Computed values

* Pt3Se2S6 (No. 1): r²SCAN unit cell volume (11 atoms) 206.0 Å³
* LiBeP (No. 194): DFT-LDA unit cell volume 67.10 Å³, number of formula units Z 2